Q: What does PET-OMat-S+D3(BJ) (machine-learned potential) give for LiSbSe<sub>2</sub> [R-3m]?
A: The unit cell volume (hexagonal axes, Z = 3) is 265.2 Å³.

Q: What does r2SCANh give for Al<sub>7</sub>Zn<sub>8</sub>GeSiP<sub>7</sub>S<sub>8</sub> [R3m]?
A: The unit cell volume (hexagonal axes, 96 atoms) is 1937 Å³ and the volume per atom is 20.18 Å³.